Simulation summary

Crystal & Symmetry & Case & experiment & Theory & Remark & Result \\
\hline
1L BiOCl supported on ZrTe2 & - & - & - & r²SCAN+rVV10 with HSE06 band edges & this method failed a lab check: a barrier's change between two contacts, against spectra & hole barrier 3.17 eV \\
Ni4AlSi3 & R3 & - & - & DFT (r2SCAN) & - & field gradient Vzz (Al) -0.98 ×10²¹ V/m²; field gradient's asymmetry (Al) 0.00; quadrupole coupling size (Al) 3.46 MHz; highest NQR line (Al) 1.04 MHz; field gradient Vzz (Si) -2.06 ×10²¹ V/m²; field gradient's asymmetry (Si) 0.09 \\
WTiSiGe3 & C2 & - & - & PET-OMAD-S (machine-learned potential) & - & lowest optical phonon at the zone centre (negative if imaginary) 113.1 cm⁻¹ \\
cubic CdS(110)/cubic Cs2TeCl6(110) & - & - & - & r²SCAN+rVV10 with HSE06 band edges & - & valence offset (film less substrate) 0.858 eV; conduction offset (film less substrate) -0.221 eV \\
Ti2TaMoSi4 & Pmm2 & neutral Mo-site vacancy, 32-site supercell & - & MGGAC & - & density of states within about 0.4 eV of the Fermi level 0.511 states/eV per atom \\
Y2BiAs & R-3m & - & - & r²SCAN+rVV10 & - & calculated band gap with spin-orbit coupling 0.00 eV \\
ZrSn3SSe7 & P3m1 & - & - & SevenNet-l3i5+D3(BJ) (machine-learned potential) & - & bulk modulus 30 GPa \\
TiV3In2 & Amm2 & - & - & PET-OMat-S (machine-learned potential) & - & bulk modulus 115 GPa \\
CsSr2YBr8 & P2/m & - & - & r²SCAN+rVV10 shifted to the HSE06 gap & - & onset of direct absorption at 1 per μm 5.25 eV; calculated onset above band gap 0.47 eV; onset of direct absorption at 10 per μm 5.62 eV; direct absorption at 589 nm 0.00 per μm; efficiency of an ideal solar cell 0.5 μm thick by direct absorption 0.0 % \\
C12H18BaN8O10 & C2 & - & - & r²SCAN+rVV10 & - & bulk over shear modulus 2.64; longitudinal sound speed 4.42 km/s; transverse sound speed 2.22 km/s; mean sound speed 2.49 km/s; Debye temperature 353 K; minimum lattice thermal conductivity 1.1 W/(m K) \\
CdC2O4 & P21/c & electrons & - & r²SCAN + SOC & - & highest power factor over relaxation time (300 K) 15 ×10¹⁰ W/(m K² s); highest power factor over relaxation time (600 K) 27 ×10¹⁰ W/(m K² s); highest power factor over relaxation time (900 K) 30 ×10¹⁰ W/(m K² s) \\
TiOF2 & C222_1 & - & TiOF2 (cubic, Pm-3m): density 3.09 g/cm³ (X-ray diffraction) & r²SCAN+rVV10 & - & energy above hull 16 meV/atom; cohesive energy 5.96 eV/atom; density 3.50 g/cm³ \\
MgB2S4 & Imma & - & - & DFT (r2SCAN) & - & net moment 0.00 μB/atom \\
BaBePH & P3m1 & - & - & PET-OMAD-S (machine-learned potential) & - & volume 16.8 Å³/atom \\
SrPd & Cmcm & - & - & r²SCAN + SOC & The undoped crystal's own electrons and holes change the coefficient by 10 μV/K or more up to 10²¹ per cm³ at 300 K, up to 10²¹ at 600 K and up to 10²¹ at 900 K, and the second set's often at heavier doping and lower temperature too. Those values, of which some even have their sign reversed, hang on the overlap, and on giving electrons and holes the same relaxation time & undoped Seebeck coefficient with scattering by density of states (300 K) -44 μV/K; undoped Seebeck coefficient with scattering by density of states (600 K) -60 μV/K; undoped Seebeck coefficient with scattering by density of states (900 K) -63 μV/K \\
TiNb3S8 & P-3m1 & - & - & rev-vdW-DF2 & - & density of states within about 0.4 eV of the Fermi level 0.504 states/eV per atom; energy of mixing from TiS2 and NbS2 in the P-3m1 structure 1.104 meV/atom \\